Calculated properties

DFT-PBEsol predicts that TaNb₂W₅ (Amm2) has a volume of the unit cell (Z = 4) of 520.6 Å³ and a volume per atom of 16.27 Å³.